Calculated properties

compound	space group	functional	result
ordered RbMg0.5Cd0.5As	P-4m2	DFT (PBEsol)	mh* (harmonic average over directions) 0.458 m_0; modulus of rigidity (Hill average) 16.59 GPa; aggregate Young's modulus Y (VRH) 40.87 GPa; elastic constant C11 63.97 GPa; elastic constant C12 9.65 GPa
post-aragonite strontium carbonate	-	SevenNet-0 (machine-learned potential)	min. optical phonon freq. at Γ (imag. as negative) -51.40 1/cm